PBEsol+DMFT gives orthorhombic C<sub>2</sub>NiY (No. 38) a linear specific heat coefficient γ of 3.056 mJ/(mol K²).
DFT (r2SCAN) predicts that pyrite CuTe<sub>2</sub> has a S<sub>vib</sub>(50 K) of 24.9 J/(mol K), a S<sub>vib</sub>(100 K) of 62.4 J/(mol K), a S<sub>vib</sub>(200 K) of 109.8 J/(mol K), a S<sub>vib</sub>(298 K) of 138.6 J/(mol K), a S<sub>vib</sub>(600 K) of 190.5 J/(mol K) and a S<sub>vib</sub>(1000 K) of 228.6 J/(mol K).
DFT (r2SCAN) gives tetragonal Ba<sub>5</sub>Nb<sub>3</sub>O<sub>15</sub>Sr<sub>2</sub> (No. 79) an energy above the convex hull of 28 meV atom⁻¹, a cohesive energy per atom of 6.11 eV atom⁻¹, a density of states at the Fermi level of 0.38 per eV per atom, a bare electronic specific heat coefficient γ of 22.5 mJ/(mol K²) and a volumetric mass density of 5.86 g/cc.
hybrid HSE06, quasi-harmonic to first order, at constant pressure, with the electrons' part, if any gives tetragonal Cu₂InBSe₄ (I4̄2m) a C<sub>p</sub>(300 K) from HSE06 of 182.4 J/(mol K).
DFT (r2SCAN) gives orthorhombic Al<sub>2</sub>Ga<sub>2</sub>NiY (No. 63) an energy above the convex hull of 50 meV atom⁻¹, a cohesive energy per atom of 4.21 eV atom⁻¹, a density of states at the Fermi level of 0.31 per eV per atom, a bare electronic specific heat coefficient γ of 4.38 mJ/(mol K²) and a volumetric mass density of 5.56 g/cc.
DFT (r2SCAN) predicts that hexagonal PrSnZn (No. 194) (remark: 4f levels left out) has an energy above the convex hull of 0.0 meV atom⁻¹, a density of states at the Fermi level of 0.19 per eV per atom, a bare electronic specific heat coefficient γ of 1.35 mJ/(mol K²), a volumetric mass density of 7.12 g/cc and a ΔE<sub>f</sub> with SOC of -0.739 eV atom⁻¹.
DFT (r2SCAN) predicts that hexagonal SrY<sub>3</sub> (No. 187) has an energy above the convex hull of 101 meV atom⁻¹, a cohesive energy per atom of 3.44 eV atom⁻¹, a density of states at the Fermi level of 0.82 per eV per atom, a bare electronic specific heat coefficient γ of 7.72 mJ/(mol K²) and a volumetric mass density of 3.94 g/cc.
DFT (r2SCAN) gives orthorhombic CoN<sub>4</sub>Zr<sub>6</sub> (No. 63) an energy above the convex hull of 0.0 meV atom⁻¹, a cohesive energy per atom of 6.78 eV atom⁻¹, a density of states at the Fermi level of 0.40 per eV per atom, a bare electronic specific heat coefficient γ of 10.3 mJ/(mol K²) and a volumetric mass density of 7.19 g/cc.